Computed values

A F atom occupying an O lattice site in iodyl disulfate (#14) (4e (0.08, 0.67, 0.68), μi from equilibrium with the host's decomposition phases) was studied in r2SCAN+rVV10 with HSE06 band edges, where its charge-state +1 formation energy (EF at the VB maximum) equals -1.83 eV, its charge-state 0 formation energy (EF at the VB maximum) equals 1.14 eV and its charge-state -1 formation energy (EF at the VB maximum) equals 3.82 eV.

Within r2SCAN+U, magnesium cobalt iron oxide (MgCo3FeO8) (#12) is found to have a modulus of rigidity of 70.2 GPa, an E of 176 GPa, a transverse contraction ratio of 0.25, a density ρ of 4.69 g/cc, a hydrostatic bulk modulus of 104 GPa and an A^U of 1.3.

Y2Ru2Sn intermetallic (#15) was studied in r2SCAN, where its formation energy per atom equals -0.53 eV/atom.

N on O's site in Ba2MgSi2O7 (C2/c) (site 4e at 0 0.33 0.25) was studied in DD-RSH-CAM, where its (0/+1) level relative to the valence band maximum equals 2.31 eV, its (0/+1) level's depth below the conduction band minimum equals 6.15 eV, its (-1/0) level relative to the valence band maximum equals 3.97 eV and its (-1/0) level's depth below the conduction band minimum equals 4.48 eV.

Within r2SCAN+rVV10, cesium silver chloride (CsAg5Cl8) (#2) is found to have a ⟨V_Bader⟩(Cs) of 37.0 Å³, a ⟨V_Bader⟩(Ag) of 17.9 Å³ and a ⟨V_Bader⟩(Cl) of 26.7 Å³.

Within r2SCAN+rVV10 shifted to the HSE06 gap, U2O3Cl4 (#12) is found to have a n(589 nm) at 41° from c of 1.93, an index of refraction along b at a wavelength of 589 nm of 1.99 and a 589 nm refractive index along an indicatrix axis inclined at 11° to a of 2.08.

lithium mercury chloride (LiHgCl3) (#12) was studied in r2SCAN+D3(BJ), where its atomic volume equals 24.3 Å^3/atom.

Within r2SCAN, tungsten chromium boride (WCrB2) (#109) is found to have a Drude plasma frequency of 2.43 eV, a Fermi-surface rms average of vF of 2.16 ×10⁵ m/s, a ρλ of 19.4 ×10⁻¹⁶ Ω m², a ħω_p,min of 2.38 eV, a maximum plasma frequency of 2.53 eV and an electrical resistivity times electron mean free path (ρ·λ) for transport along the best axis of 19.0 ×10⁻¹⁶ Ω m².

Within vdW-DF2, LuNb2Al4 intermetallic (#139) ((001) in-plane biaxial strain of +1%) is found to have an atomic volume of 19.3 Å^3/atom.

RbCa2TaO5 (Immm) was studied in vdW-DF3-opt2, where its atomic volume equals 14.6 Å^3/atom.

Within LDA, the (100) surface plane of indium gallium telluride (In2GaTe3) (#139) (slab thickness = 8.6 Å) is found to have a density of states within about 0.2 eV of the Fermi energy of 0.385 states/eV per atom.

Within r2SCAN, Mg3Rh7P4 (C2/m) is found to have a formation energy per atom of -0.78 eV/atom.

KLa2Sc2Ru2As2O5 (#139) was studied in isotropic Eliashberg theory in r2SCAN, where its isotropic Migdal–Eliashberg critical temperature equals 0.0 K.

paraelectric hexagonal YGaO3 was studied in r2SCAN + SOC, where its spin-splitting energy ΔE (VB) equals 0.00 meV, its k-linear spin-splitting coefficient of the valence band equals 0.00 eV Å, its conduction-band spin splitting Δc equals 0.00 meV and its k-linear conduction-band spin-splitting coefficient equals 0.00 eV Å.

SrRhSn3 (I4mm) was studied in r2SCAN, where its width of the hyperbolic region equals 0.00 eV and its ⟨ε2^inter⟩ (800–2500 nm) equals 41.

Within r2SCAN+rVV10, nickel hafnium zirconium sulfide (Ni2HfZrS6) (#10) is found to have a density ρ of 5.15 g/cc, an E_hull (compound itself excluded from the hull) of 55 meV/atom, a cohesion energy of 5.32 eV/atom and a density of states at the Fermi level of 0.24 per eV per atom.